GeC3Si6 (Cm) by PET-OMat-S (machine-learned potential) -> volume of the conventional unit cell (Z = 2) 288.5 Å³
Ca4Si6BC (R3) by DFT (PBE) -> volume of the conventional unit cell (hexagonal axes, Z = 3) 660.1 Å³
SnTa2O6 (C2/c) by HSE06 hybrid DFT -> volume of the conventional unit cell 468.0 Å³, number of atoms in the cell 36, volume per atom 13.00 Å³
ZrPdSn (P63mc) by r2SCAN meta-GGA -> volume of the conventional unit cell (6 atoms) 121.9 Å³, volume per atom 20.32 Å³
NaLaSn2O6 (R3) by HSE06 hybrid DFT -> volume of the conventional unit cell (hexagonal axes, Z = 3) 382.8 Å³
Sc3TiN4 (Cmmm) by r2SCAN meta-GGA -> volume of the conventional unit cell 172.6 Å³, number of formula units Z 2
SmTiGe (P4/nmm) by r2SCAN meta-GGA -> volume of the conventional unit cell (Z = 2) 131.9 Å³
Hf6PtAl2 (P-62m) by r2SCAN meta-GGA -> volume of the conventional unit cell 181.3 Å³, number of atoms in the cell 9, volume per atom 20.15 Å³
RhPd (P-6m2) by TM -> volume of the conventional unit cell 28.52 Å³, number of atoms in the cell 2, volume per atom 14.26 Å³
Ni5Ga3 (Cmmm) by DFT (PBE) -> volume of the conventional unit cell (Z = 2) 192.0 Å³
CaMg2Cu2 (P-1) by HSE06 hybrid DFT -> volume of the conventional unit cell 109.8 Å³, number of formula units Z 1, volume per atom 21.96 Å³
Ca3Co2O6 (C2/c) by r²SCAN+U -> volume of the conventional unit cell 492.8 Å³, number of atoms in the cell 44, volume per atom 11.20 Å³
CsRbWF6 (P-31c) by r²SCAN+U -> volume of the conventional unit cell 414.5 Å³, number of atoms in the cell 18, volume per atom 23.03 Å³
LaZrCo2Si2 (P-3m1) by HSE06 hybrid DFT -> volume of the conventional unit cell 104.7 Å³, number of formula units Z 1
KCuNb2S4 (R3m) by r2SCAN meta-GGA -> volume of the conventional unit cell (hexagonal axes, 24 atoms) 437.3 Å³, volume per atom 18.22 Å³
SrCaTiO4 (Cmcm) by r2SCAN meta-GGA -> volume of the conventional unit cell (28 atoms) 366.1 Å³